Simulation summary

When iron replacing aluminum in monoclinic Ca₃AlN₃ in P2₁/c, #14 (growth conditions giving the lowest defect formation energy) is calculated with r²SCAN with HSE06 band edges (remark: further charges may be stable), the formation energy at the VBM for charge state -3 is 10.89 eV.
When orthorhombic Am₂O₂(CO₃) in Cmcm, #63 is calculated with r2SCAN, the electron effective mass is 5.20 mₑ.
When WMo2Te2Se2S2 in P3m1 is calculated with r²SCAN+SOC, the r2SCAN+SOC band gap is 0.00 eV.
We ran r2SCAN on trigonal SrPtF₆ in P3̄1c, #163 and found that its static dielectric constant κ is 4.9.
We ran HSE06 on MgHfN2 in I41/amd and found that its computed electronic band gap is 1.76 eV.
We ran r²SCAN+U on triclinic CuCd₂(PO₄)₂ in P1̄, #2 and found that its V_zz(P) is -1.53 ×10²¹ V/m² and its phosphorus electric field gradient (EFG) asymmetry parameter is 0.58.
When MgPd6Zn5 in Cmmm is calculated with r2SCAN, the average QTAIM atomic volume of Mg is 5.2 Å^3, the average QTAIM atomic volume of Pd is 17.8 Å^3 and the average QTAIM atomic volume of Zn is 11.6 Å^3.
We ran WC on Ag3Al in Imm2 and found that its density of states N(E) averaged over approximately E_F ± 0.2 eV is 0.273 states/eV per atom and its mean magnitude of the group velocity on the Fermi surface is 10.33 10⁵ m/s.
When tetragonal Sr₂Ag₂TeSF₂ in P4mm, #99 is calculated with r2SCAN, the high-frequency dielectric constant is 5.21, the ionic part of the relative permittivity is 10.6, the optical index n is 2.28, the birefringence magnitude is 0.272, the reflectance in the transparent region below the gap is 0.153 and the clamped-ion polarisability is 23.2 Å³ per formula unit.
We ran r²SCAN+rVV10 on triclinic C₁₀H₆N₆O₃ in P1̄, #2 and found that its volume per atom is 10.4 Å^3/atom.
When a trigonal SrCd₂As₂(101̄1) slab in P3̄m1, #164 (outermost layer Cd, subsurface As, from the bulk band edges) is calculated with r²SCAN+rVV10, the E_vac − E_VBM is 3.93 eV.
We ran r2SCAN on Li4InF7 in F-43m and found that its Li–F nearest-neighbor distance is 1.82 Å and its In–F nearest-neighbor distance is 2.09 Å.
When a trigonal Pt₇Ag₂(0001) slab in P3̄1m, #162 (slab thickness = 13.8 Å) is calculated with r2SCAN, the computed electronic band gap is 0.00 eV.
We ran LDA on ZrAgZn in P-62m and found that its density of states N(E) averaged over approximately E_F ± 0.2 eV is 0.828 states/eV per atom.
We ran r²SCAN+rVV10 on triclinic RhTa₅O₁₄ in P1̄, #2 and found that its density ρ is 8.83 g/cc, its energy above the lowest-energy combination of other phases is 17 meV per atom and its crystal binding energy relative to isolated atoms is 7.22 eV/atom.
When orthorhombic YZnInTe₃ in Cmcm, #63 is calculated with HSE06, the computed electronic band gap is 1.43 eV.